melt-quenched amorphous Zn₁₅.₃Ge₁₀.₉W₇.₃In₂.₉O₆₃.₅ | r2SCAN+rVV10 (remark: a learned potential made the glass) | vibrational entropy at room temperature: 2.59 k_B per atom | ZPE: 70.0 meV atom⁻¹